First-principles data

At the r2SCAN meta-GGA level, LiInO₂ (lithium indate) in I4₁/amd shows a dimensionless Fröhlich parameter α (electrons) of 1.68, a Fröhlich polaron binding energy for electrons of 109.4 meV, an effective mass of the large electron polaron of 0.419 m₀, a dimensionless Fröhlich parameter α (holes) of 4.16, a large hole polaron binding energy of 278.5 meV and a mean LO-phonon energy E_LO of 64 meV.